First-principles data

BeB2O4 in Pc, monoclinic was studied in r2SCAN, harmonic, at constant volume, where its harmonic vibrational heat capacity at 298 K calculated with r2SCAN equals 78.4 J/(mol K).

Within r²SCAN, Ba2LaB18 in P4/mmm is found to have an energy above the ground-state hull of 0.0 meV per atom, a cohesive energy of 6.24 eV atom⁻¹, a total density of states (TDOS) at EF of 0.06 per eV per atom, a Sommerfeld constant without mass enhancement of 2.9 mJ/(mol K²) and a theoretical density of 4.47 g/cm^3.